Computed values

Mg2AgAu5 (Pbam) was studied in DFT-r2SCAN, where its energy above hull equals 16 meV/atom, its cohesive energy equals 3.29 eV/atom, its states at Fermi level equals 0.28 per eV per atom, its unenhanced Sommerfeld coefficient equals 5.20 mJ/(mol K²), its density equals 13.69 g/cm³ and its formation energy with spin-orbit coupling equals -0.377 eV/atom.
Within r²SCAN+DMFT at 600 K with a fixed double counting, ZrTiVMn₂Ni (Cm) (double counting: fixed, bands: r2scan, kelvin: 600) is found to have a magnetic ions' share of the states at the poorer edge of the gap by DMFT, taken as 0 if there is no gap or a wide band sets it of 0.00 % and an electronic heat capacity coefficient by DMFT of 23.4 mJ/(mol K²).
SrNi2Ge2 (P4/nmm) was studied in DFT-r2SCAN, where its energy above hull equals 40 meV/atom, its cohesive energy equals 4.25 eV/atom, its states at Fermi level equals 0.53 per eV per atom, its unenhanced Sommerfeld coefficient equals 6.20 mJ/(mol K²) and its density equals 6.75 g/cm³.
NiAl₄Si (P4/mmm) was studied in PBEsol+DMFT, where its electronic heat capacity coefficient γ equals 4.938 mJ/(mol K²).
As measured, Pd3Sn (Pm-3m) has a linear thermal expansion coefficient of 12.8 10⁻⁶/K (293 K). L12 Pd₃Sn (Pm3̄m) was studied in DFT-r2SCAN, where its mean linear thermal expansion coefficient at 300 K equals 13.50 10⁻⁶/K, its mean Grüneisen parameter at 300 K equals 2.741, its heat capacity at constant pressure at 300 K equals 99.60 J/(mol K) and its entropy at 298.15 K equals 155.76 J/(mol K).
Within r²SCAN+rVV10, amorphous Hf50La39Al11 oxynitride with 13% N (remark: a learned potential made the glass) is found to have a vibrational entropy at 300 K of 2.68 k_B per atom and a zero-point energy of 62.7 meV/atom.
Ba₃SrRe₂O₉ (P6₃/m) was studied in DFT-r2SCAN, where its isochoric heat capacity (50 K) equals 86 J/(mol K), its isochoric heat capacity (100 K) equals 171 J/(mol K), its isochoric heat capacity (200 K) equals 266 J/(mol K), its isochoric heat capacity (298 K) equals 310 J/(mol K), its isochoric heat capacity (600 K) equals 356 J/(mol K) and its isochoric heat capacity (1000 K) equals 368 J/(mol K).
Within PBEsol+DMFT, the SmRuGe (100) surface (P4/nmm) (4.3 Å film) is found to have an electronic heat capacity coefficient γ of 9.126 mJ/(mol K²).